First-principles data

At the DFT (LDA) level, cubic Mg2AuCu in Fm-3m shows an elastic constant C44 of 69.08 GPa and a Poisson's ratio (Hill average) of 0.338.

According to PET-OMat-S (machine-learned potential), trigonal ZrTiNbN3 in P312 has an elastic constant C44 of 119.4 GPa, a Poisson's ratio (Hill average) of 0.289, a longitudinal speed of sound in a polycrystal of 7.816 km/s, a transverse speed of sound in a polycrystal of 4.259 km/s and an elastic Debye temperature of 630.8 K.